MgZn2Te3 (Cc) | r2SCAN+rVV10 | energy offset between the first and second valence bands: 0.00 eV
beta-Ga2O3, H_i–S_O center | PBE0 (remark: S_O–H_i(+5) may not be converged; the host may rearrange around S_O–H_i(+5); S_O(+4) may not be converged; the host may rearrange around S_O(+4)) | binding energy of the complex (positive means attraction) for S_O^{4+} + H_i^{+} → (S_O–H_i)^{5+}: -0.99 eV
Ba8Hf3Ta4O24 (Cmmm) | r²SCAN | magnetic moment per atom: 0.00 μB/atom
C25H28N2O12S2 (P1) | r2SCAN+rVV10 | electron DOS effective mass: 9.9 m₀ | N_C (300 K): 7.9e+20 cm^-3 | E_CB2 − E_CB1: 0.12 eV | hole effective mass: 8.9 m₀ | valence-band density-of-states effective mass: 6.7 m₀ | valence-band effective DOS at 300 K: 4.4e+20 cm^-3
GaAl5P4As2 (Cm), biaxially strained by +1% in the (001) plane | r²SCAN | atomic volume: 21.5 Å³ per atom
Y3Ir2Ge3 (Cmcm), neutral Vac_Ge, Wyckoff position 8f (0, 0.13, 0.04), in the Ge-rich limit | r²SCAN | formation enthalpy: 2.61 eV
NiBi3 (P21/m) | r2SCAN+rVV10 | ε_2^inter(0.5 eV): 65 | ε_2^inter(0.75 eV): 54 | ε_2^inter(1 eV): 46 | ε_2^inter(1.25 eV): 38 | ε_2^inter(1.5 eV): 30 | ε_2^inter(2 eV): 23
orthorhombic ZrSi(010)/cubic CsH(110) interface | r2SCAN+rVV10 with HSE06 band edges (remark: this method failed a lab check: a barrier's change between two metals on one substrate) | electron injection barrier: 0.831 eV | hole injection barrier: 2.39 eV
Ba2Mg2B2TeO10 (Cmce) | r²SCAN (remark: without LO-TO splitting) | highest Γ-point phonon frequency: 1350 cm⁻¹
CaMg14CrO16 (Pmmm) | HSE06 | computed energy gap: 2.06 eV
Ga3AlPAs3 (Pmm2), biaxially strained by +1.5% in the (001) plane | r²SCAN | lowest zone-centre optic mode frequency (negative when imaginary): 79.01 cm⁻¹ | average electronic part of the relative permittivity: 10.28 | static refractive index n(0) averaged over directions: 3.206
Mg3BeCd2Se6 (P1) | SevenNet-l3i5 (machine-learned potential) | bulk modulus B_0: 47 GPa
Na6I5Br (C2/m) | r2SCAN+rVV10 | ΔH_f: -1.52 eV per atom
Ca2ScMoO6 (C2/m) | r2SCAN+U | energy above the hull (EAH): 14 meV/atom | density: 4.33 g cm⁻³
PbS2 (R-3m) | r2SCAN+rVV10 | atomic volume: 24.2 Å³ per atom
BaCaNi3 (P3m1) | r2SCAN+rVV10 | nearest-neighbour spacing d(Ni–Ni): 2.36 Å | Ca–Ni nearest-neighbor distance: 2.60 Å | Ba–Ni nearest-neighbor distance: 2.81 Å
SrAl2GeO6 (C2/c), F on O's site, site 8f at 0.18 0.02 0.08 | r2SCAN with HSE06 band edges (remark: further charges may be stable) | (+/0) CTL above the VBM: 4.29 eV | (+/0) CTL below the CBM: 1.33 eV
FeNiPt2 (Pmmm) | r²SCAN | 11 component of the elastic stiffness tensor in Voigt notation: 382 GPa | 12 component of the elastic stiffness tensor in Voigt notation: 193 GPa | 13 component of the elastic stiffness tensor in Voigt notation: 114 GPa | 22 component of the elastic stiffness tensor in Voigt notation: 292 GPa | 23 component of the elastic stiffness tensor in Voigt notation: 176 GPa | 33 component of the elastic stiffness tensor in Voigt notation: 380 GPa
(SiO2)0.74(TeO2)0.26 glass | r2SCAN+rVV10 (remark: a learned potential made the glass) | high-frequency dielectric constant ε_∞: 2.76 | static permittivity ε_s: 7.03
MoCoSi (P4/nmm) | PBEsol (remark: without LO-TO splitting) | highest Γ-point phonon frequency: 447 cm⁻¹
MgZn7Se8 (F-43m), Ta_Mg | r2SCAN with HSE06 band edges (remark: further charges may be stable) | no. of unpaired electrons for defect charge +3: 0.00 | no. of unpaired electrons for defect charge +2: 1 | no. of unpaired electrons for defect charge +1: 2
Rb2CuPS4 (Fddd) | r2SCAN+rVV10 | unsigned quadrupole coupling constant (QCC) of S: 29.8 MHz | position of the highest-frequency peak in the sulfur NQR spectrum: 15.1 MHz
Ba6AuIn (R-3) | r²SCAN | d ln M/d ln V: 0.40 | bulk modulus −V(∂P/∂V): 11.4 GPa
K2CdP2O7 (C2/c), at 300 K | r²SCAN | frequency ω at which the normalized cumulative κ_L of 100 nm grains reaches 50%: 64 cm⁻¹ | frequency ω at which the normalized cumulative κ_L of 100 nm grains reaches 90%: 515 cm⁻¹
Ni5Sb (Cmmm) | r²SCAN | Ni 3d partial density of states at the Fermi level per eV per Ni atom: 1.27 | Sb 5s partial density of states at the Fermi level per eV per Sb atom: 0.077 | Sb 5p partial density of states at the Fermi level per eV per Sb atom: 0.24
Li2BaAl2Ge2 (R-3m) | r²SCAN | barium 5p occupation number per atom: 5.9 | Ba 5p-band center vs. E_F (occupied states): -14.13 eV | aluminum 3p occupation number per atom: 2.4 | Al 3p-band center vs. E_F (occupied states): -3.86 eV | germanium 4s occupation number per atom: 1.4 | Ge 4s-band center vs. E_F (occupied states): -8.82 eV
Ac2(CN2)S2 (C2/m) | r²SCAN | one-dimensional rms displacement of Ac atoms at 0 K: 0.032 Å | one-dimensional rms displacement of C atoms at 0 K: 0.058 Å | one-dimensional rms displacement of N atoms at 0 K: 0.064 Å | one-dimensional rms displacement of S atoms at 0 K: 0.053 Å
C10H12O3 (P-1) | r2SCAN+rVV10 | m* of holes at 3° from the a-axis: 3.0 m₀ | hole eff. mass (9° from [011]): 11 m₀
Sr3EuRhO6 (R-3c) | r²SCAN | 11 component of the elastic stiffness tensor in Voigt notation: 178 GPa | 12 component of the elastic stiffness tensor in Voigt notation: 74.7 GPa | 13 component of the elastic stiffness tensor in Voigt notation: 70.6 GPa | 33 component of the elastic stiffness tensor in Voigt notation: 256 GPa | 44 component of the elastic stiffness tensor in Voigt notation: 69.5 GPa | 14 component of the elastic stiffness tensor in Voigt notation: 9.6 GPa
K2PbSSe (010) surface (P21/m), 10.8 Å thick film | HSE06 | computed energy gap: 2.11 eV
K2Cu2MgCl6 (C2/m) | HSE06 | computed energy gap: 3.75 eV
La2NiIr (P21/m) | r²SCAN | CIE 1976 lightness: 81 | CIELAB a* (+ red, − green): -1 | yellowness (b*): 4 | CIELAB chroma: 4